compound  space group  system  functional  result  expt.
Ti3Ir2ZnO  Fd-3m  element: Zn  r2SCAN, harmonic  upper edge divided by lower edge of the lowest-frequency gap in the r2SCAN phonon spectrum (set to 1 without a gap) 1.08; r2SCAN ZPE 39.9 meV/atom; r2SCAN vibrational entropy at 298 K 198.1 J/(mol K); Zn phonon band center from r2SCAN 214 cm-1; mean force constant of Zn (r2SCAN) 197 N/m; one-dimensional root-mean-square displacement of zinc at 0 K from r2SCAN 0.0382 Å  -
trigonal SrGe2  -  -  r2SCAN, harmonic  upper edge divided by lower edge of the lowest-frequency gap in the r2SCAN phonon spectrum (set to 1 without a gap) 1.17; r2SCAN ZPE 25.6 meV/atom; r2SCAN vibrational entropy at 298 K 114.6 J/(mol K)  -
triclinic SrO2  P1  -  r2SCAN, harmonic  upper edge divided by lower edge of the lowest-frequency gap in the r2SCAN phonon spectrum (set to 1 without a gap) 1.28; r2SCAN ZPE 54.1 meV/atom; r2SCAN vibrational entropy at 298 K 77.4 J/(mol K)  SrO2 (I4/mmm): standard entropy 13 cal/(mol K) (single crystal, 298 K)
tetragonal LiCaSbSiO6  P4_2/n  -  r2SCAN, harmonic  upper edge divided by lower edge of the lowest-frequency gap in the r2SCAN phonon spectrum (set to 1 without a gap) 1.03; r2SCAN ZPE 77.2 meV/atom; r2SCAN vibrational entropy at 298 K 147 J/(mol K); r2SCAN harmonic volumetric specific heat at 298 K 3.03 MJ/(m³·K)  -
orthorhombic ZnSnO2F2  Pmma  element: Sn  r2SCAN, harmonic  upper edge divided by lower edge of the lowest-frequency gap in the r2SCAN phonon spectrum (set to 1 without a gap) 1; r2SCAN ZPE 59.4 meV/atom; r2SCAN vibrational entropy at 298 K 128.4 J/(mol K); Sn phonon band center from r2SCAN 215 cm-1; mean force constant of Sn (r2SCAN) 434 N/m; one-dimensional root-mean-square displacement of tin at 0 K from r2SCAN 0.0298 Å  -
orthorhombic Zr5CTe3  Pnma  -  r2SCAN, harmonic  upper edge divided by lower edge of the lowest-frequency gap in the r2SCAN phonon spectrum (set to 1 without a gap) 1.07; r2SCAN ZPE 34.4 meV/atom; r2SCAN vibrational entropy at 298 K 298.8 J/(mol K)  -
trigonal Ga2Al4O9  P-3c1  -  r2SCAN, harmonic  upper edge divided by lower edge of the lowest-frequency gap in the r2SCAN phonon spectrum (set to 1 without a gap) 1; r2SCAN ZPE 85.9 meV/atom; r2SCAN vibrational entropy at 298 K 183 J/(mol K)  -
V2AlC MAX phase  -  element: Al  r2SCAN, harmonic  upper edge divided by lower edge of the lowest-frequency gap in the r2SCAN phonon spectrum (set to 1 without a gap) 1.61; r2SCAN ZPE 70.0 meV/atom; r2SCAN vibrational entropy at 298 K 66.4 J/(mol K); Al phonon band center from r2SCAN 276 cm-1; mean force constant of Al (r2SCAN) 129 N/m; one-dimensional root-mean-square displacement of aluminum at 0 K from r2SCAN 0.0494 Å  -
BiMg30O32  P4/mmm  -  harmonic phonons (r2SCAN, with PBEsol's Born charges)  upper edge divided by lower edge of the lowest-frequency gap in the r2SCAN phonon spectrum (set to 1 without a gap) 1; r2SCAN ZPE 71.8 meV/atom; r2SCAN vibrational entropy at 298 K 914 J/(mol K); harmonic heat capacity at 298 K by r2SCAN 1172 J/(mol K); r2SCAN harmonic volumetric specific heat at 298 K 3.2 MJ/(m³·K)  -
orthorhombic KNiF5  P2_12_12_1  -  r2SCAN, harmonic  upper edge divided by lower edge of the lowest-frequency gap in the r2SCAN phonon spectrum (set to 1 without a gap) 1.17; r2SCAN ZPE 57.3 meV/atom; r2SCAN vibrational entropy at 298 K 170.8 J/(mol K)  -
Nb3Zn3N  Fd-3m  element: N  r2SCAN, harmonic  upper edge divided by lower edge of the lowest-frequency gap in the r2SCAN phonon spectrum (set to 1 without a gap) 1.99; r2SCAN ZPE 41.9 meV/atom; r2SCAN vibrational entropy at 298 K 198.1 J/(mol K); N phonon band center from r2SCAN 528 cm-1; mean force constant of N (r2SCAN) 238 N/m; one-dimensional root-mean-square displacement of nitrogen at 0 K from r2SCAN 0.0508 Å  -
YTaB4  P6/mmm  -  r2SCAN, harmonic  upper edge divided by lower edge of the lowest-frequency gap in the r2SCAN phonon spectrum (set to 1 without a gap) 1.38; r2SCAN ZPE 87.4 meV/atom; r2SCAN vibrational entropy at 298 K 82.2 J/(mol K)  -
trigonal FeGaTeO6  P-31c  -  harmonic phonons (r2SCAN, with PBEsol+U's Born charges)  upper edge divided by lower edge of the lowest-frequency gap in the r2SCAN phonon spectrum (set to 1 without a gap) 1.04; r2SCAN ZPE 73.5 meV/atom; r2SCAN vibrational entropy at 298 K 146.7 J/(mol K); harmonic heat capacity at 298 K by r2SCAN 163.8 J/(mol K)  -
BiInTe  Pnma  -  r2SCAN+rVV10, harmonic  upper edge divided by lower edge of the lowest-frequency gap in the r2SCAN phonon spectrum (set to 1 without a gap) 1.2; r2SCAN ZPE 17.5 meV/atom; r2SCAN vibrational entropy at 298 K 147.3 J/(mol K)  -
D022 HfAl3  I4/mmm  -  r2SCAN, harmonic  upper edge divided by lower edge of the lowest-frequency gap in the r2SCAN phonon spectrum (set to 1 without a gap) 1; r2SCAN ZPE 42.3 meV/atom; r2SCAN vibrational entropy at 298 K 104.4 J/(mol K)  -
PaTiTc2  Fm-3m  -  r2SCAN, harmonic  upper edge divided by lower edge of the lowest-frequency gap in the r2SCAN phonon spectrum (set to 1 without a gap) 1.26; r2SCAN ZPE 25.3 meV/atom; r2SCAN vibrational entropy at 298 K 153.2 J/(mol K)  -
cubic Sr3PbSe4  Pm-3m  -  r2SCAN+rVV10, harmonic  upper edge divided by lower edge of the lowest-frequency gap in the r2SCAN phonon spectrum (set to 1 without a gap) 1; r2SCAN ZPE 20.5 meV/atom; r2SCAN vibrational entropy at 298 K 345.6 J/(mol K)  -
Be2GeSiN4  I-4  -  r2SCAN, harmonic  upper edge divided by lower edge of the lowest-frequency gap in the r2SCAN phonon spectrum (set to 1 without a gap) 1.13; r2SCAN ZPE 109.6 meV/atom; r2SCAN vibrational entropy at 298 K 68.8 J/(mol K)  -
KSbB2O6  Cc  -  r2SCAN, harmonic  upper edge divided by lower edge of the lowest-frequency gap in the r2SCAN phonon spectrum (set to 1 without a gap) 1.06; r2SCAN ZPE 97.9 meV/atom; r2SCAN vibrational entropy at 298 K 170 J/(mol K)  -
orthorhombic Zr3GeN  Cmcm  -  r2SCAN, harmonic  upper edge divided by lower edge of the lowest-frequency gap in the r2SCAN phonon spectrum (set to 1 without a gap) 1.63; r2SCAN ZPE 44.4 meV/atom; r2SCAN vibrational entropy at 298 K 129.5 J/(mol K)  -
monoclinic ScNb3O9  C2/c  -  r2SCAN, harmonic  upper edge divided by lower edge of the lowest-frequency gap in the r2SCAN phonon spectrum (set to 1 without a gap) 1.46; r2SCAN ZPE 69.1 meV/atom; r2SCAN vibrational entropy at 298 K 292 J/(mol K)  -
monoclinic K2Hf3O6(O2)  P2_1/m  -  r2SCAN, harmonic  upper edge divided by lower edge of the lowest-frequency gap in the r2SCAN phonon spectrum (set to 1 without a gap) 1.08; r2SCAN ZPE 59.8 meV/atom; r2SCAN vibrational entropy at 298 K 302 J/(mol K)  -
Ca2Pd4As3  I-4m2  -  r2SCAN, harmonic  upper edge divided by lower edge of the lowest-frequency gap in the r2SCAN phonon spectrum (set to 1 without a gap) 1; r2SCAN ZPE 26.4 meV/atom; r2SCAN vibrational entropy at 298 K 344.7 J/(mol K)  -
hexagonal ZrMoN2  P6_3/mmc  -  r2SCAN, harmonic  upper edge divided by lower edge of the lowest-frequency gap in the r2SCAN phonon spectrum (set to 1 without a gap) 1.26; r2SCAN ZPE 64.9 meV/atom; r2SCAN vibrational entropy at 298 K 74.8 J/(mol K)  -